Compound; Symmetry; Theory; Lattice mismatch strain with hexagonal BN(0001) for the best simple match that retains symmetry [%]
cubic Fe6P2H; Fm-3m; DFT-r2SCAN; 3.1